formula & space group & method & volume of the conventional unit cell [Å³] & number of formula units Z \\
\hline
orthorhombic Cs$_2$Cu$_3$InTe$_4$ & Ibam & r2SCAN+rVV10 & 1193 & 4 \\